triclinic Cu2Fe5P6O24 (space group No. 2); r²SCAN+U; shear elastic modulus 60.9 GPa; tensile modulus 156 GPa; Poisson ratio 0.28; mass per unit volume 3.96 g/cm^3; bulk modulus of elasticity 116 GPa; universal elastic anisotropy index 0.41
LaY4P5 (space group Immm); r²SCAN; shear elastic modulus 59.4 GPa; tensile modulus 145 GPa; Poisson ratio 0.22; mass per unit volume 4.50 g/cm^3; bulk modulus of elasticity 86.2 GPa; universal elastic anisotropy index 0.38
chalcopyrite ZnSiAs2 (space group I-42d); r²SCAN+rVV10; shear elastic modulus 49 GPa; tensile modulus 121 GPa
orthorhombic Ag3AsS4 (space group No. 31); r²SCAN+rVV10; shear elastic modulus 13 GPa; tensile modulus 37 GPa
orthorhombic Al2GaMgSr (space group No. 44); r²SCAN; shear elastic modulus 44.4 GPa; tensile modulus 104 GPa; Poisson ratio 0.17; mass per unit volume 3.43 g/cm^3; bulk modulus of elasticity 52.9 GPa; universal elastic anisotropy index 0.11
orthorhombic Al2Ru3Sc (space group No. 65); r²SCAN; shear elastic modulus 82.0 GPa; tensile modulus 214 GPa; Poisson ratio 0.31; mass per unit volume 7.78 g/cm^3; bulk modulus of elasticity 183 GPa; universal elastic anisotropy index 0.12
triclinic SrRb2B3CN2 (space group No. 1); r²SCAN+rVV10; shear elastic modulus 23 GPa; tensile modulus 57 GPa
FeAl15C12 (space group R3m); r²SCAN; shear elastic modulus 115 GPa; tensile modulus 281 GPa
triclinic VOF2 (space group No. 1); r²SCAN+U; shear elastic modulus 45.9 GPa; tensile modulus 91.3 GPa; Poisson ratio 0.00; mass per unit volume 3.49 g/cm^3; bulk modulus of elasticity 23.7 GPa; universal elastic anisotropy index 2.5; vs experimental value: VOF2 (phase not stated): density = 3.396 g/cm³ (293 K, pycnometry)
orthorhombic Cu2SO4 (space group No. 70); r²SCAN+U; shear elastic modulus 21 GPa; tensile modulus 56 GPa
La8NiGa2 (space group C2/m); r²SCAN; shear elastic modulus 13.8 GPa; tensile modulus 37.0 GPa; Poisson ratio 0.34; mass per unit volume 6.65 g/cm^3; bulk modulus of elasticity 35.9 GPa; universal elastic anisotropy index 1.9
Mn5Fe5Ga2 (space group C2/m); r²SCAN; shear elastic modulus 55 GPa; tensile modulus 144 GPa